Calculated properties

1. orthorhombic Ge$_2$H$_6$O$_2$Se in Cmcm: rVV10 lowest Γ-point phonon frequency excluding acoustic modes (imaginary reported as negative) -48.06 1/cm